Computed values

Compound & Symmetry & Case & Method & Remark & net spin moment [μ_B/atom] \\
\hline
IrUSb & F-43m & - & r2SCAN+SOC & - & 0.6 \\
CrSc2C3 & Pbam & - & r²SCAN & - & 0.2 \\
InIrBa6 & C2/m & - & r2SCAN+rVV10 & - & 0.0 \\
Mg3Si2O5(OH)4 & P31m & - & r2SCAN+rVV10 & - & 0.0 \\
strontium selenogallate & Cccm & - & r²SCAN & - & 0.0 \\
Fe5Pt2PdNi2 & Pmmm & (110) surface, 6.4 Å film & HSE12s & doubtful: the cells may be in different spin or electronic states, so their differences needn't come from the stated change & 2.0 \\
Cr2BiCaO6 & Pmn21 & - & r2SCAN+U & - & 0.5 \\
FeLiI4 & P2/m & opposite spins on successive (010) layers & r2SCAN+rVV10 & - & 0.0 \\
TlAuPaTe3 & P21/m & - & r2SCAN+rVV10 & - & 0.0 \\
Al2Co2Ti (100) & I4mm & t_film = 11.2 Å & GGA-PBEsol & - & 0.2 \\
W2SrO6 & C2/m & - & r2SCAN+U & the magnetic order is undecided & 0.2 \\
Ge3O3N2 & Pbam & - & r²SCAN & - & 0.0 \\
Sc6Co5Al & Immm & - & r²SCAN & - & 0.2 \\
Ni2Dy2Te & P-6m2 & - & GGA-PBEsol & - & 1.9 \\
CrNi3Cu & C2/c & - & r²SCAN & - & 0.0 \\
IrBa3O6 & C2/m & - & r²SCAN & - & 0.0 \\